[r2SCAN] tetragonal GaOF in P4₁2₁2 (remark: signs depend on the cell's orientation): electro-optic tensor element r41 = 0.13 pm/V
[r2SCAN] monoclinic CaAl₂SiO₆ in Cc (remark: signs depend on the cell's orientation): electro-optic tensor element r11 = -1.44 pm/V, electro-optic tensor element r13 = -0.48 pm/V, electro-optic tensor element r51 = -0.34 pm/V, electro-optic tensor element r62 = 0.31 pm/V, electro-optic tensor element r23 = 0.23 pm/V, electro-optic tensor element r31 = -0.21 pm/V
[r2SCAN] orthorhombic CdBeSe₂ in Pmn2₁ (remark: signs depend on the cell's orientation): electro-optic tensor element r23 = -1.93 pm/V, electro-optic tensor element r42 = -1.82 pm/V, electro-optic tensor element r51 = 1.36 pm/V, electro-optic tensor element r13 = 1.09 pm/V, electro-optic tensor element r33 = -0.48 pm/V
[r2SCAN] tetragonal MgZn₂WN₄ in I-42m (remark: signs depend on the cell's orientation): electro-optic tensor element r63 = 2.52 pm/V, electro-optic tensor element r41 = 2.03 pm/V
[r2SCAN] tetragonal AgGaGeO₄ in I-4 (remark: signs depend on the cell's orientation): electro-optic tensor element r13 = 1.23 pm/V, electro-optic tensor element r41 = -0.38 pm/V, electro-optic tensor element r63 = 0.33 pm/V, electro-optic tensor element r51 = 0.24 pm/V
[r2SCAN and r2SCAN+rVV10] monoclinic ZnIn₂Se₂S₂ in C2 (remark: signs depend on the cell's orientation): electro-optic tensor element r63 = -0.09 pm/V, electro-optic tensor element r52 = -0.02 pm/V
[r2SCAN] tetragonal SrMgSi₂P₄ in I-4 (remark: signs depend on the cell's orientation): electro-optic tensor element r51 = 1.08 pm/V, electro-optic tensor element r63 = -1.04 pm/V, electro-optic tensor element r13 = 0.48 pm/V, electro-optic tensor element r41 = 0.06 pm/V
[r2SCAN and r2SCAN+rVV10] Sr2GeSe2S2 in Ama2 (remark: signs depend on the cell's orientation): electro-optic tensor element r13 = -3.06 pm/V, electro-optic tensor element r42 = 2.67 pm/V, electro-optic tensor element r51 = -2.58 pm/V, electro-optic tensor element r23 = 2.47 pm/V, electro-optic tensor element r33 = 1.02 pm/V
[r2SCAN] Ga3AsS3 in Cm (remark: signs depend on the cell's orientation): electro-optic tensor element r11 = -3.10 pm/V, electro-optic tensor element r42 = 1.86 pm/V, electro-optic tensor element r33 = -1.48 pm/V, electro-optic tensor element r51 = -1.45 pm/V, electro-optic tensor element r31 = 1.36 pm/V, electro-optic tensor element r23 = 1.22 pm/V
[r2SCAN] CuAl5Se8 in C2 (remark: signs depend on the cell's orientation): electro-optic tensor element r41 = -0.30 pm/V, electro-optic tensor element r63 = -0.30 pm/V
[r2SCAN] orthorhombic KBi₂CuS₄ in Cmc2₁ (remark: signs depend on the cell's orientation): electro-optic tensor element r33 = 38.3 pm/V, electro-optic tensor element r23 = 7.80 pm/V, electro-optic tensor element r51 = 5.13 pm/V, electro-optic tensor element r42 = 1.93 pm/V, electro-optic tensor element r13 = -1.34 pm/V
[r2SCAN] hexagonal molybdic anhydride (MoO₃) in P6₃ (remark: signs depend on the cell's orientation): electro-optic tensor element r33 = -22.8 pm/V, electro-optic tensor element r51 = -13.0 pm/V, electro-optic tensor element r13 = -10.7 pm/V, electro-optic tensor element r41 = -0.94 pm/V